DFT results

Crystal, Space group, Case, Theory, Remark, N2 dissociation barrier starting from the gas-phase molecule at the r2SCAN level [eV]
Nd2Co2Al, Immm, (001) surface, DFT (r2SCAN), "on (001), with the saddle 0.12 eV below the gas", 0.00